Calculated properties

Compound	Space group	System	Theory	Energy of cleavage [J/m2]
zirconium titanium tin telluride (Zr2TiSnTe8)	P2/m	atomically thin sheet, thickness of 2 layers	r2SCAN+D3(BJ)	0.38
ordered W0.5Mo0.5S2	Pc	atomically thin sheet, 1-layer	r2SCAN+D3(BJ)	0.45
PtSSe	C2/m	atomically thin sheet, 1-layer	rVV10	0.47
HfTeSe4	P2/m	sheet, 1 layer	r2SCAN+D3(BJ)	0.31